Calculated properties

PET-MAD-S 1.6 (machine-learned potential) run on yttrium silver aluminum hydride YAg₂AlH₈ (I4̄, #82) finished: cell volume = 249.7 Å³, number of atoms in the cell = 24